Calculated properties

compound	symmetry	method	remark	K/μ	longitudinal speed of sound [km s⁻¹]	transverse acoustic velocity [km s⁻¹]	average elastic wave velocity vm [km s⁻¹]	Debye characteristic temperature [K]	κ_min [W/mK]
Ti₆Si₂S	P6̄2m, #189	r2SCAN	metallic, and in good metals electrons carry most of the heat	1.96	7.51	4.14	4.61	556	1.4